First-principles data

crystal  space group  case  theory  frequency below which heat is carried in 100 nm grains (50%) [cm-1]  frequency below which heat is carried in 100 nm grains (90%) [cm-1]
BaGa2GeSe6  No. 1  at 300 K  r2SCAN+rVV10  32  113
scheelite-type LiBiF4  -  at 300 K  r2SCAN meta-GGA  43  258